Computed values

* Na3VO4·3H2O in No. 146, oxygen vacancy, 3a site at (0, 0, 0.81): DD-RSH-CAM (remark: further charges may be stable) donor level (+/0) below Ec 3.25 eV
* BaCa5Te6 in C2/m, La on Ba's site: r2SCAN+rVV10 with HSE06 band edges (remark: further charges may be stable) donor level (+/0) below Ec 0.04 eV
* MgCd3O4 in No. 47, substitutional indium impurity at the cadmium site, Wyckoff 2t, x = 0.5, y = 0.5, z = 0.24: r2SCAN with HSE06 band edges (remark: further charges may be stable; Its formation energy is below zero at every Fermi level, so either the crystal takes up this defect in bulk, or a competing phase that would limit it isn't listed) donor level (+/0) below Ec 0.00 eV
* α-AgGaO2 in R-3m, C on O's site: r2SCAN with HSE06 band edges (remark: further charges may be stable) transition level (4+/3+) below Ec 1.67 eV, donor level (+/0) above Ev 0.79 eV, donor level (+/0) below Ec 1.23 eV